Simulation summary

r2SCAN + spin-orbit coupling predicts that n-type carriers in Mg2 O8 Ti3 (P6<sub>3</sub>mc) has a Seebeck coefficient at 600 K (doping 1e+18 per cm³) of -809 μV/K, a Seebeck coefficient at 600 K (doping 1e+19 per cm³) of -611 μV/K, a Seebeck coefficient at 600 K (doping 1e+20 per cm³) of -412 μV/K and a Seebeck coefficient at 600 K (doping 1e+21 per cm³) of -215 μV/K.

HSE06 + spin-orbit coupling gives n-type carriers in Hg3 Se2 Te1 (Cc) a Seebeck coefficient at 600 K (doping 1e+18 per cm³) of -68 μV/K and a Seebeck coefficient at 600 K (doping 1e+19 per cm³) of -83 μV/K.

r2SCAN + spin-orbit coupling predicts that n-type carriers in thallium(I) perchlorate (Pnma) has a Seebeck coefficient at 600 K (doping 1e+18 per cm³) of -664 μV/K, a Seebeck coefficient at 600 K (doping 1e+19 per cm³) of -466 μV/K, a Seebeck coefficient at 600 K (doping 1e+20 per cm³) of -274 μV/K and a Seebeck coefficient at 600 K (doping 1e+21 per cm³) of -110 μV/K.

r2SCAN + spin-orbit coupling predicts that holes in As2 Ni1 Zr2 (P6<sub>3</sub>/mmc) (remark: The undoped crystal's own electrons and holes change the coefficient by 10 μV/K or more up to 10²¹ per cm³ at 300 K, up to 10²¹ at 600 K and up to 10²¹ at 900 K, and the second set's often at heavier doping and lower temperature too. Those values, of which some even have their sign reversed, hang on the overlap, and on giving electrons and holes the same relaxation time. r2SCAN can close a real gap. HSE06 gives these bands no gap) has a Seebeck coefficient at 600 K (doping 1e+18 per cm³) of -31 μV/K, a Seebeck coefficient at 600 K (doping 1e+19 per cm³) of -31 μV/K and a Seebeck coefficient at 600 K (doping 1e+20 per cm³) of -29 μV/K.

r2SCAN + spin-orbit coupling gives holes in epsilon-indium monoselenide (P-6m2) (remark: The undoped crystal's own electrons and holes change the coefficient by 10 μV/K or more up to 10¹⁸ per cm³ at 900 K, and the second set's often at heavier doping and lower temperature too. Those values hang on the gap, and on giving electrons and holes the same relaxation time. r2SCAN usually makes a gap too narrow. HSE06 gives these bands a gap of 1.13 eV) a Seebeck coefficient at 600 K (doping 1e+18 per cm³) of 511 μV/K, a Seebeck coefficient at 600 K (doping 1e+19 per cm³) of 316 μV/K and a Seebeck coefficient at 600 K (doping 1e+20 per cm³) of 137 μV/K.

r2SCAN + spin-orbit coupling predicts that electrons in Sr2ZnN2 (I4/mmm) (remark: The undoped crystal's own electrons and holes change the coefficient by 10 μV/K or more up to 10¹⁸ per cm³ at 900 K, and the second set's often at heavier doping and lower temperature too. Those values hang on the gap, and on giving electrons and holes the same relaxation time. r2SCAN usually makes a gap too narrow. HSE06 gives these bands a gap of 1.64 eV) has a Seebeck coefficient at 600 K (doping 1e+18 per cm³) of -615 μV/K, a Seebeck coefficient at 600 K (doping 1e+19 per cm³) of -422 μV/K, a Seebeck coefficient at 600 K (doping 1e+20 per cm³) of -260 μV/K and a Seebeck coefficient at 600 K (doping 1e+21 per cm³) of -151 μV/K.

HSE06 + spin-orbit coupling gives holes in As1 La3 S6 (Cmc2<sub>1</sub>) a Seebeck coefficient at 600 K (doping 1e+18 per cm³) of 685 μV/K, a Seebeck coefficient at 600 K (doping 1e+19 per cm³) of 486 μV/K, a Seebeck coefficient at 600 K (doping 1e+20 per cm³) of 289 μV/K and a Seebeck coefficient at 600 K (doping 1e+21 per cm³) of 99 μV/K.

r2SCAN + spin-orbit coupling predicts that n-type carriers in Ga1 Sb3 Sn1 Zn1 (Imm2) (remark: The undoped crystal's own electrons and holes change the coefficient by 10 μV/K or more up to 10¹⁹ per cm³ at 300 K, up to 10¹⁹ at 600 K and up to 10²⁰ at 900 K, and the second set's often at heavier doping and lower temperature too. Those values hang on the gap, and on giving electrons and holes the same relaxation time. r2SCAN can close a real gap) has a Seebeck coefficient at 600 K (doping 1e+18 per cm³) of -113 μV/K, a Seebeck coefficient at 600 K (doping 1e+19 per cm³) of -154 μV/K and a Seebeck coefficient at 600 K (doping 1e+20 per cm³) of -139 μV/K.